DFT results

formula & space group & functional & static dielectric constant \\
\hline
MgGeN2 & I-42d & DFT (PBEsol) & 9.3 \\